Calculated properties

Mg6ZrO8 (Fm-3m), Li on Mg's site | r2SCAN with HSE06 band edges (remark: further charges may be stable; The perfect crystal gains by a distortion that a defect or a carrier set off in another calculation, so it is probably unstable at 0 K, and these numbers are for the undistorted form) | transition level ε(0/−) measured from the VBM: 1.13 eV | transition level ε(0/−) measured down from the CBM: 5.08 eV